{"compound": "triclinic C₂H₈Li₂N₁₀O₃", "space_group": "P-1", "system": "electron transport", "method": "r2SCAN + spin-orbit coupling", "remark": "The electrons are so heavy that they may hop rather than move in bands, which the calculation assumes", "thermopower at room temperature for a doping level of 1e+18 cm⁻³ [μV K⁻¹]": -682, "thermopower at room temperature for a doping level of 1e+19 cm⁻³ [μV K⁻¹]": -484, "thermopower at room temperature for a doping level of 1e+20 cm⁻³ [μV K⁻¹]": -285, "thermopower at room temperature for a doping level of 1e+21 cm⁻³ [μV K⁻¹]": -83}
{"compound": "hexagonal WC", "space_group": "P-6m2", "method": "r2SCAN meta-GGA", "resistivity ρ at 300 K [μΩ-cm]": 13.0, "expt.": "resistivity = 19.2 μΩ cm (WC type)"}